Formula, Space group, expt., Method, Site-resolved spin magnetic moment of Eu [μ_B]
europium (Eu), Im-3m, "Eu (bcc, Im-3m): ordered moment 5.9 μB (for Eu, helicoidal structure)", BLYP, 7.04